Computed values

At the DFT (r2SCAN) level, TbRhSb (terbium rhodium antimonide) (Pnma) shows an electric field gradient V_zz at Rh of 4.18 ×10²¹ V/m², a rhodium electric field gradient (EFG) asymmetry parameter of 0.57, an electric field gradient V_zz at Sb of 7.98 ×10²¹ V/m², an antimony electric field gradient (EFG) asymmetry parameter of 0.12, a magnitude of C_Q(Sb) of 105 MHz and a frequency of the uppermost Sb NQR line of 31.3 MHz.
At the DFT (r2SCAN) level, Ho2SiO4S (Pbcm) shows an electric field gradient V_zz at Si of 2.07 ×10²¹ V/m², a silicon electric field gradient (EFG) asymmetry parameter of 0.09, an electric field gradient V_zz at S of -3.72 ×10²¹ V/m², a sulfur electric field gradient (EFG) asymmetry parameter of 0.05, a magnitude of C_Q(S) of 6.24 MHz and a frequency of the uppermost S NQR line of 3.12 MHz.